First-principles data

| Crystal | Space group | Case | measured | Method | Remark | Result |
|---|---|---|---|---|---|---|
| monoclinic SnLa4Te4 | C2/m, No. 12 | - | - | r²SCAN | - | volume 39.3 Å³ per atom |
| orthorhombic GaYb2 | Pnma, No. 62 | - | - | r²SCAN | - | elastic constant (C44) 27.9 GPa; elastic constant (C55) 21.7 GPa; elastic constant (C66) 29.1 GPa |
| CaNb2O6 | Pm-3 | (100) surface | - | HSE06, as a correction to r²SCAN+rVV10 | about 0.8 eV more on a face of like energy; a learned potential puts a cut that couldn't be used 0.11 J/m² lower; the crystal distorts in a learned potential | surface ionisation energy by HSE06 7.65 eV; surface electron affinity by HSE06 4.39 eV |
| orthorhombic SnSb | Cmcm, No. 63 | - | - | r²SCAN+rVV10 | - | reflectance (450 nm) 74 %; reflectance (550 nm) 70 %; reflectance (633 nm) 71 %; reflectance (650 nm) 70 % |
| monoclinic W2GaLiO8 | P2/c, No. 13 | lithium-site terbium (Tb_Li) | - | r²SCAN with HSE06 band edges | 4f levels left out | transition level above valence band (+2/+1) 3.59 eV; transition level below conduction band (+2/+1) 1.09 eV |
| SrCaHgSn | P4/nmm | - | - | r²SCAN | - | magnetic moment 0.00 μB per atom |
| trigonal AlZn6Ca2 | P-3m1, No. 164 | - | - | r²SCAN | - | permittivity at 633 nm (ε1) -19; permittivity at 633 nm (ε2) 14 |
| tetragonal GaInAg2Se4 | I-4, No. 82 | indium-site magnesium (Mg_In), in the growth regime where the defect forms most readily | - | r²SCAN+rVV10 with HSE06 band edges | - | formation energy with Fermi level in mid gap 0.39 eV |
| orthorhombic IrCo5Ti6 | Immm, No. 71 | - | - | r²SCAN | - | resistivity times mean free path along worst axis 15.9 ×10⁻¹⁶ Ω m²; spin polarisation of current 30 % |
| hexagonal Nb4GeC2As | P-6m2, No. 187 | - | - | r²SCAN | - | formation energy -0.67 eV per atom |
| hexagonal CuNi4La | P-6m2, No. 187 | - | CuNi4La (Haucke compound, P6/mmm): Debye temperature = 337.4 K (polycrystal, calorimetric, low-temperature calorimetry) | r²SCAN | metallic, and in good metals electrons carry most of the heat | bulk over shear modulus 2.37; longitudinal sound speed 5.08 km/s; transverse sound speed 2.64 km/s; mean sound speed 2.96 km/s; Debye temperature 363 K; minimum lattice thermal conductivity 0.98 W/(m K) |
| orthorhombic MgTiO4B | Pmc21, No. 26 | - | - | r²SCAN+U | - | energy above hull 0.0 meV/atom; density 3.52 g/cm³ |